Calculated properties

At the HSE06 + spin-orbit coupling level, electrons in NiHf2S4 in Cm shows a thermoelectric power at 300 K and a carrier density of 1e+18 cm⁻³ of -591 μV K⁻¹, a thermoelectric power at 300 K and a carrier density of 1e+19 cm⁻³ of -394 μV K⁻¹, a thermoelectric power at 300 K and a carrier density of 1e+20 cm⁻³ of -204 μV K⁻¹ and a thermoelectric power at 300 K and a carrier density of 1e+21 cm⁻³ of -54 μV K⁻¹.

At the DFT (r2SCAN) level, CaTaRu2 in P4/mmm (remark: metallic, and in good metals electrons carry most of the heat) shows a B/G of 1.90, a longitudinal speed of sound of 4.85 km/s, a transverse acoustic velocity of 2.70 km/s, a mean acoustic wave velocity of 3.00 km/s, a characteristic Debye temperature Θ of 344 K and a κ_min of 0.85 W m⁻¹ K⁻¹.